With r2SCAN shifted to the HSE06 gap + SOC, we obtain for K3TlI4 [#139] a static refractive index n(0) of 1.92, an ε∞ of 3.69, a refractive index at 589 nm of 2.02, a long-wavelength birefringence of 0.040, a birefringence Δn at 589 nm of 0.073 and a V-number of 11.

Calculations on Li5BiO5 [#12] with r2SCAN shifted to the HSE06 gap yield a static refractive index n(0) of 1.86, an ε∞ of 3.46, a refractive index at 589 nm of 1.92, a long-wavelength birefringence of 0.021, a birefringence Δn at 589 nm of 0.024 and a V-number of 20.

With r2SCAN shifted to the HSE06 gap, we obtain for InAsO3 [#160] a static refractive index n(0) of 1.86, an ε∞ of 3.45, a refractive index at 589 nm of 1.89, a long-wavelength birefringence of 0.021, a birefringence Δn at 589 nm of 0.024 and a V-number of 34.

Calculations on UCl2F2 [C2/m] with r2SCAN+rVV10 shifted to the HSE06 gap yield a static refractive index n(0) of 1.74, an ε∞ of 3.04, a refractive index at 589 nm of 1.77, a long-wavelength birefringence of 0.159, a birefringence Δn at 589 nm of 0.180 and a V-number of 35.

With r2SCAN shifted to the HSE06 gap, we obtain for RbTa(AsO4)2 [#12] a static refractive index n(0) of 1.72, an ε∞ of 2.96, a refractive index at 589 nm of 1.75, a long-wavelength birefringence of 0.037, a birefringence Δn at 589 nm of 0.038 and a V-number of 37.

Calculations on Rb2LiGaAs2 [#72] with r2SCAN+rVV10 shifted to the HSE06 gap yield a static refractive index n(0) of 2.67, an ε∞ of 7.12, a refractive index at 589 nm of 3.22, a long-wavelength birefringence of 0.200, a birefringence Δn at 589 nm of 0.347 and an energy at which direct absorption first reaches 1 per micrometre of 1.99 eV.

Calculations on PrYCu2O4 [#164] with r2SCAN shifted to the HSE06 gap yield a static refractive index n(0) of 2.06, an ε∞ of 4.24, a refractive index at 589 nm of 2.15, a long-wavelength birefringence of 0.129, a birefringence Δn at 589 nm of 0.166 and a V-number of 16.

With r2SCAN shifted to the HSE06 gap, we obtain for KSn2(PO4)3 [R-3] a static refractive index n(0) of 1.63, an ε∞ of 2.65, a refractive index at 589 nm of 1.64, a long-wavelength birefringence of 0.013, a birefringence Δn at 589 nm of 0.013 and a V-number of 67.

With r2SCAN shifted to the HSE06 gap, we obtain for KIF2 [#166] a static refractive index n(0) of 1.60, an ε∞ of 2.56, a refractive index at 589 nm of 1.62, a long-wavelength birefringence of 0.248, a birefringence Δn at 589 nm of 0.267 and a V-number of 35.

Calculations on RbCoSeCl6 [P1] with r2SCAN+U+rVV10 shifted to the HSE06 gap yield a static refractive index n(0) of 2.00, an ε∞ of 4.01, a refractive index at 589 nm of 2.71, a long-wavelength birefringence of 0.099, a birefringence Δn at 589 nm of 1.613 and an energy at which direct absorption first reaches 1 per micrometre of 1.73 eV.

With r2SCAN shifted to the HSE06 gap, we obtain for In3AlF6 [Immm] a static refractive index n(0) of 1.91, an ε∞ of 3.67, a refractive index at 589 nm of 2.01, a long-wavelength birefringence of 0.116, a birefringence Δn at 589 nm of 0.153 and a V-number of 13.

Calculations on YCm3(PO4)4 [#8] with r2SCAN shifted to the HSE06 gap yield a static refractive index n(0) of 1.73, an ε∞ of 3.01, a refractive index at 589 nm of 1.75, a long-wavelength birefringence of 0.068, a birefringence Δn at 589 nm of 0.070 and a V-number of 80.

With r2SCAN shifted to the HSE06 gap, we obtain for KCu3P3O8F6 [#15] a static refractive index n(0) of 1.53, an ε∞ of 2.35, a refractive index at 589 nm of 1.55, a long-wavelength birefringence of 0.017, a birefringence Δn at 589 nm of 0.017 and a V-number of 51.

Calculations on GdGa3(BO3)4 [#155] with r2SCAN shifted to the HSE06 gap yield a static refractive index n(0) of 1.73, an ε∞ of 2.98, a refractive index at 589 nm of 1.74, a long-wavelength birefringence of 0.057, a birefringence Δn at 589 nm of 0.059 and a V-number of 86.

Calculations on Ca4Sb2Te [#122] with r2SCAN+rVV10 shifted to the HSE06 gap yield a static refractive index n(0) of 2.93, an ε∞ of 8.57, a refractive index at 589 nm of 3.66, a long-wavelength birefringence of 0.027, a birefringence Δn at 589 nm of 0.069 and an energy at which direct absorption first reaches 1 per micrometre of 2.16 eV.

Calculations on Na2TmYTe4 [#10] with r2SCAN+rVV10 shifted to the HSE06 gap yield a static refractive index n(0) of 2.60, an ε∞ of 6.77, a refractive index at 589 nm of 2.91, a long-wavelength birefringence of 0.166, a birefringence Δn at 589 nm of 0.297 and an energy at which direct absorption first reaches 1 per micrometre of 2.90 eV.

With r2SCAN shifted to the HSE06 gap, we obtain for CsYW2O8 [#164] a static refractive index n(0) of 1.70, an ε∞ of 2.90, a refractive index at 589 nm of 1.73, a long-wavelength birefringence of 0.038, a birefringence Δn at 589 nm of 0.040 and a V-number of 40.

With r2SCAN+rVV10 shifted to the HSE06 gap, we obtain for Cs5H3Br2 [#12] a static refractive index n(0) of 1.65, an ε∞ of 2.73, a refractive index at 589 nm of 1.69, a long-wavelength birefringence of 0.008, a birefringence Δn at 589 nm of 0.008 and a V-number of 24.

Calculations on Zr2CoRhBi2 [Pm] with r2SCAN shifted to the HSE06 gap yield a static refractive index n(0) of 4.18, an ε∞ of 17.5, a refractive index at 589 nm of 5.95, a long-wavelength birefringence of 0.012, a birefringence Δn at 589 nm of 0.148 and an energy at which direct absorption first reaches 1 per micrometre of 1.74 eV.

Calculations on Mg2Ga2Se4S [P-3m1] with r2SCAN+rVV10 shifted to the HSE06 gap yield a static refractive index n(0) of 2.47, an ε∞ of 6.11, a refractive index at 589 nm of 2.63, a long-wavelength birefringence of 0.113, a birefringence Δn at 589 nm of 0.170 and an energy at which direct absorption first reaches 1 per micrometre of 2.48 eV.

Calculations on BaAgSeBr [#166] with r2SCAN+rVV10 shifted to the HSE06 gap yield a static refractive index n(0) of 2.21, an ε∞ of 4.90, a refractive index at 589 nm of 2.37, a long-wavelength birefringence of 0.066, a birefringence Δn at 589 nm of 0.121 and an energy at which direct absorption first reaches 1 per micrometre of 2.50 eV.

With r2SCAN+rVV10 shifted to the HSE06 gap, we obtain for C12H6F6N2O [C2/c] a static refractive index n(0) of 1.67, an ε∞ of 2.77, a refractive index at 589 nm of 1.70, a long-wavelength birefringence of 0.232, a birefringence Δn at 589 nm of 0.256 and a V-number of 26.

Calculations on Rb2PuCl5 [Pnma] with r2SCAN+rVV10 shifted to the HSE06 gap yield a static refractive index n(0) of 1.68, an ε∞ of 2.81, a refractive index at 589 nm of 1.70, a long-wavelength birefringence of 0.012, a birefringence Δn at 589 nm of 0.017 and a V-number of 48.

Calculations on Ag2SnTe3 [Cmc21] with r2SCAN+rVV10 shifted to the HSE06 gap yield a static refractive index n(0) of 3.39, an ε∞ of 11.5, a refractive index at 589 nm of 3.11, a long-wavelength birefringence of 0.122, a birefringence Δn at 589 nm of 0.025 and an energy at which direct absorption first reaches 1 per micrometre of 0.67 eV.